tetragonal lithium plutonium nitride (Li3PuN3) (I4/mmm) by r²SCAN → calculated whole band gap of the insulating spin 1.12 eV
hexagonal barium lutetium palladium oxide (Ba3LuPd2O9) (P63/mmc) by r²SCAN → calculated whole band gap of the insulating spin 2.14 eV
orthorhombic aluminum americium sulfide (AlAm3S6) (Cmc21) by r²SCAN → calculated whole band gap of the insulating spin 3.33 eV
monoclinic AgMnP2Se6 (C2) by r2SCAN+rVV10 → calculated whole band gap of the insulating spin 1.59 eV
rhombohedral sodium europium sulfide (NaEuS2) (R-3m) by r²SCAN → calculated whole band gap of the insulating spin 3.65 eV
Cs3Fe2Cl8 (C2/m) by r2SCAN+U+rVV10 → calculated whole band gap of the insulating spin 5.49 eV
PdGeIrO6 (P-31c) by r²SCAN → calculated whole band gap of the insulating spin 0.25 eV
triclinic strontium silver bismuth fluoride (SrAg2BiF8) (P-1) by r²SCAN → calculated whole band gap of the insulating spin 4.36 eV